DFT results

At the r2SCAN + SOC level, electrons in the conduction band of orthorhombic distrontium cerate in No. 55 (remark: The electrons are so heavy that they may hop rather than move in bands, which the calculation assumes) shows a highest power factor over relaxation time (300 K) of 3.7 ×10¹⁰ W/(m K² s), a highest power factor over relaxation time (600 K) of 2.6 ×10¹⁰ W/(m K² s) and a highest power factor over relaxation time (900 K) of 2.4 ×10¹⁰ W/(m K² s).
At the r2SCAN + SOC level, holes in monoclinic ZnC4N2H4I2 in No. 11 shows a highest power factor over relaxation time (300 K) of 10 ×10¹⁰ W/(m K² s), a highest power factor over relaxation time (600 K) of 12 ×10¹⁰ W/(m K² s) and a highest power factor over relaxation time (900 K) of 11 ×10¹⁰ W/(m K² s).
At the r2SCAN + SOC level, holes in orthorhombic calcium peroxide in No. 71 shows a highest power factor over relaxation time (300 K) of 12 ×10¹⁰ W/(m K² s), a highest power factor over relaxation time (600 K) of 38 ×10¹⁰ W/(m K² s) and a highest power factor over relaxation time (900 K) of 63 ×10¹⁰ W/(m K² s).
According to HSE06 + SOC, electrons in the conduction band of marcasite-type As2Os has a highest power factor over relaxation time (with a coefficient of at least 100 microvolt per K, 300 K) of 9.3 ×10¹⁰ W/(m K² s).
According to HSE06 + SOC, electrons in Sr4BiSbO in I4mm has a highest power factor over relaxation time (with a coefficient of at least 100 microvolt per K, 300 K) of 2.5 ×10¹⁰ W/(m K² s), a highest power factor over relaxation time (with a coefficient of at least 100 microvolt per K, 600 K) of 8.4 ×10¹⁰ W/(m K² s) and a highest power factor over relaxation time (with a coefficient of at least 100 microvolt per K, 900 K) of 23 ×10¹⁰ W/(m K² s).
At the r2SCAN + SOC level, electrons in the conduction band of monoclinic lead sulfite in No. 11 shows a highest power factor over relaxation time (with a coefficient of at least 100 microvolt per K, 300 K) of 12 ×10¹⁰ W/(m K² s).
At the HSE06 + SOC level, electrons in GaS in P-6m2 shows a highest power factor over relaxation time (300 K) of 22 ×10¹⁰ W/(m K² s), a highest power factor over relaxation time (600 K) of 46 ×10¹⁰ W/(m K² s) and a highest power factor over relaxation time (900 K) of 74 ×10¹⁰ W/(m K² s).
According to r2SCAN + SOC, electrons in the conduction band of monoclinic AlCuSSe in No. 9 has a highest power factor over relaxation time (with a coefficient of at least 100 microvolt per K, 300 K) of 1.8 ×10¹⁰ W/(m K² s) and a highest power factor over relaxation time (with a coefficient of at least 100 microvolt per K, 600 K) of 21 ×10¹⁰ W/(m K² s).
At the r2SCAN + SOC level, electrons in the conduction band of tetragonal As4CdGeIn2 in No. 121 (remark: The undoped crystal's own electrons and holes change the coefficient by 10 μV/K or more up to 10¹⁸ per cm³ at 600 K and up to 10¹⁸ at 900 K, and the second set's often at heavier doping and lower temperature too. Those values hang on the gap, and on giving electrons and holes the same relaxation time. r2SCAN usually makes a gap too narrow. HSE06 gives these bands a gap of 0.44 eV) shows a highest power factor over relaxation time (with a coefficient of at least 100 microvolt per K, 600 K) of 1.4 ×10¹⁰ W/(m K² s) and a highest power factor over relaxation time (with a coefficient of at least 100 microvolt per K, 900 K) of 2.7 ×10¹⁰ W/(m K² s).
According to HSE06 + SOC, holes in SrZnOTe in P63mc has a highest power factor over relaxation time (300 K) of 6.1 ×10¹⁰ W/(m K² s), a highest power factor over relaxation time (600 K) of 13 ×10¹⁰ W/(m K² s) and a highest power factor over relaxation time (900 K) of 19 ×10¹⁰ W/(m K² s).
According to HSE06 + SOC, holes in triclinic bismuth niobate has a highest power factor over relaxation time (300 K) of 7.5 ×10¹⁰ W/(m K² s), a highest power factor over relaxation time (600 K) of 12 ×10¹⁰ W/(m K² s) and a highest power factor over relaxation time (900 K) of 13 ×10¹⁰ W/(m K² s).
At the HSE06 level, electrons in the conduction band of orthorhombic dysprosium aluminate shows a highest power factor over relaxation time (300 K) of 8.5 ×10¹⁰ W/(m K² s), a highest power factor over relaxation time (600 K) of 20 ×10¹⁰ W/(m K² s) and a highest power factor over relaxation time (900 K) of 34 ×10¹⁰ W/(m K² s).
According to r2SCAN + SOC, electrons in the conduction band of monoclinic rubidium hexacyanocobaltate(III) in No. 14 (remark: The electrons are so heavy that they may hop rather than move in bands, which the calculation assumes) has a highest power factor over relaxation time (300 K) of 1.6 ×10¹⁰ W/(m K² s), a highest power factor over relaxation time (600 K) of 1.1 ×10¹⁰ W/(m K² s) and a highest power factor over relaxation time (900 K) of 0.80 ×10¹⁰ W/(m K² s).
At the HSE06 + SOC level, holes in monoclinic bismuth oxide in No. 14 shows a highest power factor over relaxation time (300 K) of 7.7 ×10¹⁰ W/(m K² s), a highest power factor over relaxation time (600 K) of 13 ×10¹⁰ W/(m K² s) and a highest power factor over relaxation time (900 K) of 14 ×10¹⁰ W/(m K² s).
According to HSE06 + SOC, electrons in the conduction band of tetragonal AgBaFTe in No. 129 has a highest power factor over relaxation time (300 K) of 2.9 ×10¹⁰ W/(m K² s), a highest power factor over relaxation time (600 K) of 12 ×10¹⁰ W/(m K² s) and a highest power factor over relaxation time (900 K) of 30 ×10¹⁰ W/(m K² s).
At the r2SCAN + SOC level, electrons in the conduction band of tetragonal Ag2CdS4Sn in No. 121 (remark: The undoped crystal's own electrons and holes change the coefficient by 10 μV/K or more up to 10¹⁸ per cm³ at 900 K, and the second set's often at heavier doping and lower temperature too. Those values hang on the gap, and on giving electrons and holes the same relaxation time. r2SCAN usually makes a gap too narrow. HSE06 gives these bands a gap of 1.31 eV) shows a highest power factor over relaxation time (300 K) of 1.4 ×10¹⁰ W/(m K² s), a highest power factor over relaxation time (600 K) of 3.8 ×10¹⁰ W/(m K² s) and a highest power factor over relaxation time (900 K) of 7.0 ×10¹⁰ W/(m K² s).
According to r2SCAN + SOC, holes in Ba2ZnBiSb in Cmc21 (remark: The undoped crystal's own electrons and holes change the coefficient by 10 μV/K or more up to 10¹⁸ per cm³ at 300 K, up to 10¹⁹ at 600 K and up to 10¹⁹ at 900 K, and the second set's often at heavier doping and lower temperature too. Those values, of which some even have their sign reversed, hang on the gap, and on giving electrons and holes the same relaxation time. r2SCAN usually makes a gap too narrow. HSE06 gives these bands a gap of 0.25 eV) has a highest power factor over relaxation time (300 K) of 2.9 ×10¹⁰ W/(m K² s), a highest power factor over relaxation time (600 K) of 9.4 ×10¹⁰ W/(m K² s) and a highest power factor over relaxation time (900 K) of 15 ×10¹⁰ W/(m K² s).
According to r2SCAN + SOC, electrons in the conduction band of orthorhombic Bi2CaO4 in No. 74 has a highest power factor over relaxation time (300 K) of 9.4 ×10¹⁰ W/(m K² s), a highest power factor over relaxation time (600 K) of 19 ×10¹⁰ W/(m K² s) and a highest power factor over relaxation time (900 K) of 24 ×10¹⁰ W/(m K² s).
At the r2SCAN + SOC level, electrons in Sr3LaP3 in P213 shows a highest power factor over relaxation time (with a coefficient of at least 100 microvolt per K, 300 K) of 10 ×10¹⁰ W/(m K² s).
At the r2SCAN + SOC level, electrons in the conduction band of triclinic STe in No. 1 (remark: The undoped crystal's own electrons and holes change the coefficient by 10 μV/K or more up to 10¹⁸ per cm³ at 900 K, and the second set's often at heavier doping and lower temperature too. Those values hang on the gap, and on giving electrons and holes the same relaxation time. r2SCAN usually makes a gap too narrow. HSE06 gives these bands a gap of 1.33 eV) shows a highest power factor over relaxation time (300 K) of 5.3 ×10¹⁰ W/(m K² s), a highest power factor over relaxation time (600 K) of 20 ×10¹⁰ W/(m K² s) and a highest power factor over relaxation time (900 K) of 38 ×10¹⁰ W/(m K² s).
According to r2SCAN + SOC, holes in orthorhombic MoTe4W in No. 35 (remark: The undoped crystal's own electrons and holes change the coefficient by 10 μV/K or more up to 10¹⁹ per cm³ at 900 K, and the second set's often at heavier doping and lower temperature too. Those values hang on the gap, and on giving electrons and holes the same relaxation time. r2SCAN usually makes a gap too narrow. HSE06 gives these bands a gap of 1.07 eV) has a highest power factor over relaxation time (300 K) of 6.7 ×10¹⁰ W/(m K² s), a highest power factor over relaxation time (600 K) of 17 ×10¹⁰ W/(m K² s) and a highest power factor over relaxation time (900 K) of 29 ×10¹⁰ W/(m K² s).
According to HSE06 + SOC, electrons in the conduction band of orthorhombic Se4SnSr3 in No. 25 has a highest power factor over relaxation time (300 K) of 4.5 ×10¹⁰ W/(m K² s), a highest power factor over relaxation time (600 K) of 8.9 ×10¹⁰ W/(m K² s) and a highest power factor over relaxation time (900 K) of 17 ×10¹⁰ W/(m K² s).
According to r2SCAN + SOC, holes in triclinic O11Sn4Sr4 in No. 1 has a highest power factor over relaxation time (300 K) of 6.8 ×10¹⁰ W/(m K² s), a highest power factor over relaxation time (600 K) of 13 ×10¹⁰ W/(m K² s) and a highest power factor over relaxation time (900 K) of 19 ×10¹⁰ W/(m K² s).
According to HSE06 + SOC, electrons in the conduction band of trigonal lanthanum dioxymonocyanamide in No. 164 has a highest power factor over relaxation time (300 K) of 16 ×10¹⁰ W/(m K² s), a highest power factor over relaxation time (600 K) of 32 ×10¹⁰ W/(m K² s) and a highest power factor over relaxation time (900 K) of 40 ×10¹⁰ W/(m K² s).